KNaGa2O4 (space group P2221), zinc atom occupying a gallium lattice site by the study of a defect (r²SCAN, against HSE06's band edges, with one trapped carrier's self-interaction removed) => dopant formation energy at mid-gap 0.45 eV